DFT results

r²SCAN run on TmPdSn (P-62m) finished: linear strain along a (%) per 1% increase in volume = 0.28, Δc/c (%) per 1% ΔV/V = 0.44